Computed values

Y₈As₃PS₃ (R3̄m, no. 166) / r²SCAN / electric field gradient Vzz at As -2.39 ×10²¹ V/m² / arsenic electric field gradient (EFG) asymmetry parameter 0.63 / magnitude of e²qQ/h at the As site 18.0 MHz / highest ν_NQR(As) 9.57 MHz / electric field gradient Vzz at P -0.62 ×10²¹ V/m² / phosphorus electric field gradient (EFG) asymmetry parameter 0.00
Ti₄GeSi₇ (I2₁2₁2₁, no. 24), Ge 3d core level, reference: germanium, in space group 227 / r²SCAN / Fermi-level-referenced binding energy (BE) 28.59 eV / core-level ΔEb -0.77 eV / initial-state component of the XPS chemical shift -0.46 eV / final-state contribution to the CLS -0.31 eV
NiAc₂CeO₆ (C2/m, no. 12) / r2SCAN+U shifted to the HSE06 gap / direct-transition absorption onset at α = 1 × 10⁴ cm⁻¹ 4.06 eV / calculated onset–gap separation (E_onset − E_gap) 0.57 eV / direct-transition absorption onset at α = 10 × 10⁴ cm⁻¹ 4.47 eV / α at 589 nm (direct transitions only) 0.00 per μm / theoretical maximum power conversion efficiency of a 0.5 μm thick solar cell from direct absorption 0.1 %
La2AuGa7 (P-4m2) / r²SCAN / interband contribution to ε2 at 0.5 eV 82 / interband contribution to ε2 at 0.75 eV 65 / interband contribution to ε2 at 1 eV 50 / interband contribution to ε2 at 1.25 eV 44 / interband contribution to ε2 at 1.5 eV 36 / interband contribution to ε2 at 2 eV 29